Simulation summary

Formula, Symmetry, Functional, Result
PtAg5, Pm, EAM (force field), cell volume 98.71 Å³; number of formula units Z 1; volume per atom 16.45 Å³
Co3Se2, Cmcm, PET-OMat-S (machine-learned potential), unit-cell volume (20 atoms) 265.1 Å³
GeSi3C3Sn, P3m1, CHGNet 0.3.0 (machine-learned potential), unit-cell volume 111.8 Å³; number of formula units Z 1
YInCl4, C2/c, r²SCAN+rVV10, cell volume V (Z = 4) 695.5 Å³
Sc2SeS2, Immm, HSE06, unit cell volume 228.0 Å³; number of atoms in the cell 10; volume per atom 22.80 Å³
Ga3AlBP5, R3m, r²SCAN+SOC, "volume of the unit cell (hexagonal axes, 30 atoms) 559.3 Å³"
La2AgSi, Fm-3m, r²SCAN, unit cell volume 426.7 Å³; number of atoms in the cell 16
Tl2CoPdF6, P4/mmm, r²SCAN+U, unit cell volume 149.9 Å³; number of atoms in the cell 10; volume per atom 14.99 Å³
Ti6CO2, P-31m, r²SCAN, cell volume V (9 atoms) 111.9 Å³
Cu4TiTe2S2, Fmm2, HSE06, unit-cell volume (Z = 4) 756.4 Å³
CuCoSe6, P-1, r²SCAN, unit-cell volume 176.6 Å³; number of atoms in the cell 8
wurtzite lithium bromide, P63mc, r²SCANh, unit cell volume 100.1 Å³; number of atoms in the cell 4
NaLaSeS, C2/m, PBEsol+D3(BJ), unit cell volume 397.2 Å³; number of formula units Z 4
HoTa7O19, P-6c2, r²SCAN, unit cell volume (Z = 2) 663.1 Å³
Zn12As7Te2, C2/m, r²SCAN, unit cell volume 918.1 Å³; number of formula units Z 2
BaMgOPo, P63mc, PBEsol+D3(BJ)-ATM+SOC, unit cell volume (Z = 2) 214.0 Å³